Computed values

Compound & Symmetry & Method & Result \\
\hline
hexagonal InGa₄Sn & P6/mmm & r2SCAN & wavelength (dip in reflectance) 670 nm; reflectance (dip in reflectance) 72 % \\
ilmenite-type magnesium metastannate & R3̄ & r2SCAN & energy above hull 9 meV/atom; cohesive energy 5.01 eV/atom; density 5.62 g/cm³; formation energy with spin-orbit coupling -2.305 eV/atom \\
Ce5AmN6 & C2/m & r2SCAN & states at Fermi level with spin-orbit coupling 0.90 per eV per atom \\
hexagonal Y(ClO₄)₃ & P6₃/m & r2SCAN & electron mass (in the ab plane) 5.0 m_e; electron mass (along c) 1.1 m_e \\